compound & symmetry & method & result \\
\hline
SrSn$_2$Se$_3$ & Pmc2$_1$, #26 & PET-OMAD-S (machine-learned potential) & conventional cell volume (12 atoms) 326.8 Å³ \\
PdNiGe & P4/nmm, #129 & rMS-RPBEl & conventional cell volume 80.47 Å³; number of atoms in the cell 6 \\
SrMgO$_2$ & P4/nmm, #129 & PBEsol & conventional cell volume 108.6 Å³; number of formula units Z 2; volume per atom 13.58 Å³ \\
Nb$_4$CrMoB$_4$ & P4/m, #83 & r2SCAN+rVV10 & conventional cell volume (Z = 1) 117.6 Å³ \\